Calculated properties

Task: estimate the HSE06+D3 result for HgCdO$_2$ (C2/m).
Answer: magnetic moment per formula unit 0.00 μB